| Formula | Symmetry | Method | Result |
|---|---|---|---|
| C₁₄H₁₄Cl₂Zr | C2/c | r²SCAN+rVV10 shifted to the HSE06 gap | refractive index at 589 nm (along c) 1.87; refractive index at 589 nm (along b) 1.92; refractive index at 589 nm (perpendicular to the bc plane) 2.06 |
| Ba₄Pt₃O₉ | P1 | r²SCAN shifted to the HSE06 gap | refractive index at 589 nm (at 11° from b) 2.19; refractive index at 589 nm (at 40° from c) 2.21; refractive index at 589 nm (along a) 2.40 |
| zinc selenate | Pmn2₁ | r²SCAN shifted to the HSE06 gap | refractive index at 589 nm (along a) 1.82; refractive index at 589 nm (along b) 1.89; refractive index at 589 nm (along c) 1.89 |
| KCuZrCl₆ | P-31c | r²SCAN+rVV10 shifted to the HSE06 gap | refractive index at 589 nm (across c) 2.00; refractive index at 589 nm (along c) 1.80 |
| vacancy-ordered layered perovskite caesium bismuth bromide | - | r²SCAN+rVV10 shifted to the HSE06 gap | refractive index at 589 nm (across c) 2.19; refractive index at 589 nm (along c) 2.21 |
| K₂Ru(NO)(NO₂)₂Cl₃ | P2₁/m | r²SCAN shifted to the HSE06 gap | refractive index at 589 nm (at 6° from a) 1.80; refractive index at 589 nm (along b) 1.84; refractive index at 589 nm (nearly perpendicular to the ab plane) 2.24 |
| Na₂Li₂PtO₄ | C2/m | r²SCAN shifted to the HSE06 gap | refractive index at 589 nm (at 11° from c) 1.96; refractive index at 589 nm (at 16° from a) 2.09; refractive index at 589 nm (along b) 2.17 |
| FeV2O6 | C2/m | r²SCAN+U shifted to the HSE06 gap | refractive index at 589 nm (along c) 2.50; refractive index at 589 nm (along b) 2.57; refractive index at 589 nm (perpendicular to the bc plane) 2.84 |
| K₅OI₂Br | Immm | r²SCAN+rVV10 shifted to the HSE06 gap | refractive index at 589 nm (along a) 1.69; refractive index at 589 nm (along b) 1.71; refractive index at 589 nm (along c) 1.71 |
| Tl2AgPSe4 | I-4 | r²SCAN+rVV10 shifted to the HSE06 gap | refractive index at 589 nm (across c) 3.44; refractive index at 589 nm (along c) 3.24 |
| Pu₂Cl₈F | P-1 | r²SCAN+rVV10 shifted to the HSE06 gap | refractive index at 589 nm (at 29° from b) 2.15; refractive index at 589 nm (at 44° from c) 2.46; refractive index at 589 nm (at 47° from c) 2.97 |
| Sr(H₂SO₄)(HSO₄)₂ | P-1 | r²SCAN+rVV10 shifted to the HSE06 gap | refractive index at 589 nm (along b) 1.54; refractive index at 589 nm (at 21° from c) 1.56; refractive index at 589 nm (at 25° from a) 1.59 |
| Nd₂SiO₄Se | Pbcm | r²SCAN shifted to the HSE06 gap | refractive index at 589 nm (along a) 2.28; refractive index at 589 nm (along b) 2.26; refractive index at 589 nm (along c) 2.25 |
| diammonium squarate | C2/m | r²SCAN+rVV10 shifted to the HSE06 gap | refractive index at 589 nm (at 34° from c) 1.44; refractive index at 589 nm (along b) 1.68; refractive index at 589 nm (at 14° from a) 1.85 |
| Cs₂KAlBi₂ | Ibam | r²SCAN shifted to the HSE06 gap + spin-orbit coupling | refractive index at 589 nm (along a) 3.13; refractive index at 589 nm (along b) 3.08; refractive index at 589 nm (along c) 3.69 |
| MgHgS2 | R-3m | r²SCAN shifted to the HSE06 gap | refractive index at 589 nm (across c) 2.12; refractive index at 589 nm (along c) 3.02 |
| C14H26N2O10 | P1 | r²SCAN+rVV10 shifted to the HSE06 gap | refractive index at 589 nm (nearly perpendicular to the ac plane) 1.52; refractive index at 589 nm (nearly perpendicular to the bc plane) 1.61; refractive index at 589 nm (at 4° from c) 1.65 |
| Na₂TlBr₅ | Cmcm | r²SCAN+rVV10 shifted to the HSE06 gap | refractive index at 589 nm (along a) 2.06; refractive index at 589 nm (along b) 2.26; refractive index at 589 nm (along c) 2.07 |
| LaZnCl₅ | C2/c | r²SCAN+rVV10 shifted to the HSE06 gap | refractive index at 589 nm (along b) 1.72; refractive index at 589 nm (at 8° from a) 1.72; refractive index at 589 nm (nearly perpendicular to the ab plane) 1.74 |
| Cs₂PuO₂(OH)₂ | P-1 | r²SCAN shifted to the HSE06 gap | refractive index at 589 nm (at 18° from c) 1.72; refractive index at 589 nm (nearly perpendicular to the ac plane) 1.75; refractive index at 589 nm (at 6° from a) 2.12 |
| RbTlAu₂I₄ | I222 | r²SCAN shifted to the HSE06 gap + spin-orbit coupling | refractive index at 589 nm (along a) 2.56; refractive index at 589 nm (along b) 2.51; refractive index at 589 nm (along c) 2.30 |
| Cs₄Rb₂BiSb | P-6m2 | r²SCAN shifted to the HSE06 gap + spin-orbit coupling | refractive index at 589 nm (across c) 1.96; refractive index at 589 nm (along c) 2.10 |
| Cs₂CaMgBi₂ | P-4m2 | r²SCAN shifted to the HSE06 gap + spin-orbit coupling | refractive index at 589 nm (across c) 3.61; refractive index at 589 nm (along c) 3.54 |
| KCuZrS₃ | Cmcm | r²SCAN shifted to the HSE06 gap | refractive index at 589 nm (along a) 2.98; refractive index at 589 nm (along b) 2.66; refractive index at 589 nm (along c) 3.27 |
| C₃₀H₄₈O₂ | P-1 | r²SCAN+rVV10 shifted to the HSE06 gap | refractive index at 589 nm (at 48° from c) 1.60; refractive index at 589 nm (at 44° from a) 1.79; refractive index at 589 nm (at 36° from b) 1.83 |
| Rb₂K₂Sb₂O₅ | Cm | r²SCAN shifted to the HSE06 gap | refractive index at 589 nm (at 18° from a) 1.76; refractive index at 589 nm (at 26° from c) 1.84; refractive index at 589 nm (along b) 1.85 |
| palladium(IV) fluoride | Fdd2 | r²SCAN shifted to the HSE06 gap | refractive index at 589 nm (along a) 2.15; refractive index at 589 nm (along b) 2.14; refractive index at 589 nm (along c) 2.01 |
| Rb2CeNd2Se6 | C2/m | r²SCAN+rVV10 shifted to the HSE06 gap | refractive index at 589 nm (perpendicular to the ab plane) 2.28; refractive index at 589 nm (along a) 2.74; refractive index at 589 nm (along b) 2.75 |
| LaIrSi | P4/nmm | r²SCAN shifted to the HSE06 gap | refractive index at 589 nm (across c) 3.42; refractive index at 589 nm (along c) 2.64 |
| Y3ScSe6 | R-3 | r²SCAN+rVV10 shifted to the HSE06 gap | refractive index at 589 nm (across c) 2.74; refractive index at 589 nm (along c) 2.69 |
| KLaSiTe₄ | P2₁ | r²SCAN+rVV10 shifted to the HSE06 gap | refractive index at 589 nm (perpendicular to the ab plane) 2.79; refractive index at 589 nm (along a) 3.08; refractive index at 589 nm (along b) 3.13 |
| KSrSb | P4/nmm | r²SCAN+rVV10 shifted to the HSE06 gap | refractive index at 589 nm (across c) 3.07; refractive index at 589 nm (along c) 3.08 |